First-principles data

RuSeS (P213)
functional: r2SCAN meta-GGA
specific heat capacity at constant volume c<sub>V</sub> (T = 298 K): 0.309 kJ/(kg K)

Ba3ZnB5O10(PO4) (Pmn21)
functional: r2SCAN meta-GGA
specific heat capacity at constant volume c<sub>V</sub> (T = 298 K): 0.466 kJ/(kg K)